Simulation summary

Cu₂BeSiTe₄ (space group I4̄2m), Be_Si center, at the defect's most favorable μ limit; r²SCAN+rVV10 with HSE06 band edges (remark: further charges may be stable); energy of defect formation with the Fermi level at the gap centre: 0.42 eV
hexagonal-diamond Ge (space group P63/mmc), Al on Ge's site, in the growth that favours it most; r²SCAN with HSE06 band edges; energy of defect formation with the Fermi level at the gap centre: -0.08 eV
La₂SiO₅ (space group C2/c), Zr_La center, at (0.15, 0.12, 0.83), Wyckoff 8f, defect E_form minimized over allowed chemical potentials; r²SCAN with HSE06 band edges; energy of defect formation with the Fermi level at the gap centre: -0.49 eV
SnNb2O6 (space group C2/c), N on O's site, site 8f at 0.22 0.06 0.35, in the growth that favours it most; r²SCAN with HSE06 band edges (remark: further charges may be stable); energy of defect formation with the Fermi level at the gap centre: 1.70 eV
HgCd3Te4 (space group P-4m2), Li on Hg's site, in the growth that favours it most; r²SCAN+rVV10 with HSE06 band edges; energy of defect formation with the Fermi level at the gap centre: 0.20 eV
La₃AgSiSe₇ (space group P6₃), F_Se center, Wyckoff position 2b at (1/3, 2/3, 0.24), growth conditions that minimize the defect formation energy; r²SCAN with HSE06 band edges; energy of defect formation with the Fermi level at the gap centre: 1.20 eV
BaP₈ (space group P1̄), O_P center, 2i site at (0.1, 0.38, 0.67), under the growth conditions most favorable for the defect; r²SCAN with HSE06 band edges; energy of defect formation with the Fermi level at the gap centre: 1.88 eV
MgTi2O2(PO4)2 (space group P21/c), Mg on Ti's site, in the growth that favours it most; r²SCAN with HSE06 band edges; energy of defect formation with the Fermi level at the gap centre: 1.87 eV
theta-Al₂O₃, F_O center, 4i site at (0.16, 0, 0.61), under the growth conditions most favorable for the defect; r²SCAN with HSE06 band edges (remark: further charges may be stable); energy of defect formation with the Fermi level at the gap centre: -0.27 eV
Li₃SmSb₂ (space group P3̄m1), Fe_Li center, 2d (1/3, 2/3, z) with z = 0.15, growth limit where the defect's ΔH_f is lowest; r²SCAN with HSE06 band edges (remark: further charges may be stable); energy of defect formation with the Fermi level at the gap centre: 0.93 eV
BaCu2SnS4 (space group P3121), S vacancy, site 6c at 0.06 0.56 0.05, in the growth that favours it most; r²SCAN with HSE06 band edges (remark: further charges may be stable); energy of defect formation with the Fermi level at the gap centre: 0.90 eV
Cu2AlBS4 (space group I-4), Gd on Cu's site, site 2c at 0 0.5 0.25, in the growth that favours it most; r²SCAN with HSE06 band edges; energy of defect formation with the Fermi level at the gap centre: 4.19 eV
GaAl2N3 (space group Cm), N on Al's site, site 2a at 0.67 0 0.33, in the growth that favours it most; r²SCAN with HSE06 band edges (remark: further charges may be stable); energy of defect formation with the Fermi level at the gap centre: 9.17 eV
ordered Hg₀.₅Zn₀.₅Te (space group P4̄m2), N_Te center, at the defect's most favorable μ limit; r²SCAN+rVV10 with HSE06 band edges; energy of defect formation with the Fermi level at the gap centre: 3.22 eV
clinopyroxene ZnSiO3 (space group C2/c), interstitial H, in the growth that favours it most; r²SCAN with HSE06 band edges; energy of defect formation with the Fermi level at the gap centre: 0.70 eV
Sr₂CaBN₃ (space group P4/mmm), Hᵢ center, at the defect's most favorable μ limit; r²SCAN with HSE06 band edges (remark: further charges may be stable); energy of defect formation with the Fermi level at the gap centre: -0.03 eV
Sr₅Ga₆O₁₄ (space group P2₁/c), Si_Ga center, Wyckoff 4e, fractional coordinates (0.39, 0.06, 0.21), defect formation energy minimized over allowed chemical potentials; r²SCAN with HSE06 band edges; energy of defect formation with the Fermi level at the gap centre: -0.24 eV
ordered Ga₀.₅Al₁.₅O₃ (space group R3̄), Cl_O center, at (0.0, 0.31, 0.13), Wyckoff 18f, defect E_form minimized over allowed chemical potentials; r²SCAN with HSE06 band edges; energy of defect formation with the Fermi level at the gap centre: 3.55 eV
LaSeF (space group P6₃/mmc), Va_Se center, at the defect's most favorable μ limit; r²SCAN with HSE06 band edges (remark: further charges may be stable); energy of defect formation with the Fermi level at the gap centre: -0.50 eV
LaSi2P6 (space group Cmc21), P vacancy, site 4a at 0 0.08 0.72, in the growth that favours it most; r²SCAN with HSE06 band edges; energy of defect formation with the Fermi level at the gap centre: 1.93 eV
LiAg₂PS₄ (space group I4̄2m), Va_S center, at the defect's most favorable μ limit; r²SCAN with HSE06 band edges; energy of defect formation with the Fermi level at the gap centre: 1.39 eV
Ag₂In₂SeS₃ (space group C2), N_Se center, at the defect's most favorable μ limit; r²SCAN+rVV10 with HSE06 band edges; energy of defect formation with the Fermi level at the gap centre: 3.58 eV
molybdenite (MoS₂) (space group P6₃/mmc), Agᵢ center, at the defect's most favorable μ limit; r²SCAN+rVV10 with HSE06 band edges; energy of defect formation with the Fermi level at the gap centre: 1.83 eV
HgBeSe₂ (space group Pna2₁), Seᵢ center, at the defect's most favorable μ limit; r²SCAN with HSE06 band edges; energy of defect formation with the Fermi level at the gap centre: 1.99 eV
MgCoBO₄ (space group Pnma), Coᵢ center, at the defect's most favorable μ limit; r²SCAN with HSE06 band edges; energy of defect formation with the Fermi level at the gap centre: 4.32 eV
2H-CuAlO2 (space group P63/mmc), Mg on Al's site, in the growth that favours it most; r²SCAN with HSE06 band edges (remark: further charges may be stable); energy of defect formation with the Fermi level at the gap centre: -0.43 eV
YScO₂Se (space group P2₁/m), Va_Se center, at the defect's most favorable μ limit; r²SCAN with HSE06 band edges (remark: further charges may be stable); energy of defect formation with the Fermi level at the gap centre: 1.61 eV
CaAs₂O₆ (space group P3̄1m), Er_Ca center, at the defect's most favorable μ limit; r²SCAN with HSE06 band edges; energy of defect formation with the Fermi level at the gap centre: 0.08 eV
CaV₂O₆ (space group C2/m), Nd_Ca center, at the defect's most favorable μ limit; r²SCAN with HSE06 band edges (remark: further charges may be stable); energy of defect formation with the Fermi level at the gap centre: -0.10 eV
two-layer pseudowollastonite (CaSiO₃), Oᵢ center, at the defect's most favorable μ limit; r²SCAN with HSE06 band edges; energy of defect formation with the Fermi level at the gap centre: 1.16 eV
CdSiAsP (space group Cc), Li_Cd center, at the defect's most favorable μ limit; r²SCAN with HSE06 band edges; energy of defect formation with the Fermi level at the gap centre: 0.12 eV
olivine-type MgAl₂S₄, Be_Al center, Wyckoff position 4c at (0.41, 0.25, 0.91), growth conditions giving the defect its lowest formation energy; r²SCAN with HSE06 band edges; energy of defect formation with the Fermi level at the gap centre: 0.23 eV